Simulation summary

DFT-r2SCAN predicts that CaCuIn2 (space group Cmcm) has a resistivity at 300 K with current parallel to a of 13 micro-ohm cm, a b-axis resistivity at 300 K of 16 micro-ohm cm and a resistivity ρc at T = 300 K of 16 micro-ohm cm.